Calculated properties

Within r2SCAN, Hg3O (C2/c) (temperature: 600, doping: 20) is found to have an n-type Fermi surface complexity factor N_v*K* at 10²⁰ cm⁻³ and 600 K of 2.9, an n-type power factor anisotropy at 600 K (best-axis peak over worst-axis value at the same doping) of 2.6, a p-type N_v*K* at 600 K and a carrier density of 10²⁰ cm⁻³ of 2.2 and a ratio of the maximum p-type power factor along the best axis to the worst-axis power factor at the same carrier concentration and 600 K of 3.2.